Simulation summary

We ran r²SCAN on CrNiIr₂ in Pmmm, #47 and found that its on-site magnetic moment m_Ir is 0.19 μ_B. When V_O in Ba₃GeO₅ in I4/mcm, #140 (site 4c at 0 0 0) is calculated with r²SCAN with HSE06 band edges (remark: further charges may be stable; The perfect crystal gains by a distortion that a defect or a carrier set off in another calculation, so it is probably unstable at 0 K, and these numbers are for the undistorted form), the ZPL (h⁺ capture at q = +1) is 2.74 eV, the reorganisation energy λ for hole capture by a centre of charge +1 is 0.81 eV, the mean phonon energy E_ph for capture of a hole by the +1 charge state is 38 meV, the lower limit on the Huang–Rhys factor for hole capture by a center of charge +1 is 21.3, the crossing-point barrier for nonradiative multiphonon hole capture by the center in charge state +1 is 1.14 eV and the luminescence peak if a centre of charge +1 captures a hole radiatively is 1.92 eV. We ran r²SCAN+rVV10 shifted to the HSE06 gap on ordered Hg₀.₇₅Cd₀.₂₅S in I-42m, #121 and found that its theoretical absorption onset relative to the band gap is 0.01 eV, its photon energy at which the direct absorption coefficient reaches 10 μm⁻¹ is 2.12 eV, its α at 589 nm (direct transitions only) is 9.9 per μm and its η_max of an ideal 0.5 μm thick solar cell (direct transitions only) is 25.9 %. We ran r²SCAN with HSE06 band edges on Li_Sr in SrY₂S₄ in Pnma, #62 (in the growth that favours it most) (remark: further charges may be stable) and found that its midgap formation energy is 0.41 eV. When Li_Mg in CuMg₂GaS₄ in I-42m, #121 is calculated with HSE (remark: further charges may be stable), the acceptor ionization energy (0/-1) is 0.50 eV and the (0/-1) defect level below the bottom of the conduction band is 2.46 eV. When Ta3Ir4Al in P4/mmm is calculated with r²SCAN, the bulk modulus is 286 GPa. We ran PET-OMAD-S (machine-learned potential) on AgCuHgSnTe₄ in I-4, #82 and found that its elastic constant C44 is 20.14 GPa, its Poisson's ratio (Hill) is 0.362, its longitudinal wave velocity of the polycrystalline aggregate is 3.084 km/s, its polycrystalline transverse sound velocity is 1.434 km/s and its θ_D from the mean sound velocity is 152.6 K. When ordered GeS₀.₂₅Se₀.₂₅Te₀.₅ in C2/m, #12 is calculated with GGA-PBEsol, the volume per atom is 22.9 Å³/atom.